DFT results

r²SCAN with HSE06 band edges gives the point defect Ti$_{Ga}$ in rhombohedral ZnInGaO$_4$ in R3m, rhombohedral (remark: further charges may be stable) an E$_{CBM}$ - E(1+/0) of 0.03 eV.

r²SCAN+rVV10 with HSE06 band edges predicts that the point defect P$_{S}$ in stibnite (Sb$_2$S$_3$) (site 4c at 0.38 0.25 0.56) has an E$_{CBM}$ - E(3+/1+) of 1.15 eV and an E$_{CBM}$ - E(1+/1-) of 0.99 eV.

r²SCAN+rVV10 with HSE06 band edges predicts that S on F's site in CH10AlFN2O6P2 in Cmcm has an E$_{CBM}$ - E(3+/2+) of 6.94 eV, an E(2+/1+) - E$_{VBM}$ of 1.08 eV, an E$_{CBM}$ - E(2+/1+) of 6.26 eV, an E(1+/0) - E$_{VBM}$ of 2.03 eV and an E$_{CBM}$ - E(1+/0) of 5.31 eV.

r²SCAN with HSE06 band edges predicts that the point defect N$_{O}$ in tetragonal Ca$_3$Al$_2$O$_6$ in I4/mmm, tetragonal (site 4e at 0 0 0.3) has an E$_{CBM}$ - E(1+/0) of 4.20 eV, an E(0/1-) - E$_{VBM}$ of 1.41 eV and an E$_{CBM}$ - E(0/1-) of 2.80 eV.

r²SCAN with HSE06 band edges predicts that the point defect N$_{S}$ in monoclinic Dy$_2$OS$_2$ in P2$_1$/c, monoclinic (site 4e at 0.42 0.22 0.47) (remark: 4f levels left out) has an E$_{CBM}$ - E(3+/2+) of 3.50 eV, an E(2+/1+) - E$_{VBM}$ of 0.47 eV, an E$_{CBM}$ - E(2+/1+) of 3.07 eV, an E(1+/1-) - E$_{VBM}$ of 1.40 eV and an E$_{CBM}$ - E(1+/1-) of 2.14 eV.